DFT results

According to r²SCAN+rVV10, CuIn5Se8 (P-42m) (at 600 K) has a median MFP of heat-carrying phonons of 27 nm, a median vg of heat-carrying phonons of 1.6 km/s and a κ-weighted median phonon relaxation time of 14 ps.